Simulation summary

MgMn2F6 (space group R-3) by HSE06 → volume of the conventional unit cell (hexagonal axes) 422.0 Å³, number of atoms in the cell 27, volume per atom 15.63 Å³
Ni3Fe (space group I4/mmm) by PBEsol → conventional cell volume (8 atoms) 84.75 Å³